{"compound": "KLiRuBr₆", "space_group": "#149", "method": "r²SCAN+rVV10", "ΔE_hull [meV/atom]": 51, "cohesive energy [eV/atom]": 3.01, "D_calc [g/cm^3]": 3.81}